First-principles data

Calculations on triclinic AlAs2In5P4 [P1] with r2SCANh (remark: doubtful: it includes the strain energy of another functional's geometry) yield an energy of mixing from In5AlAs6 and In5AlP6 in the R3 structure of 2.048 meV/atom.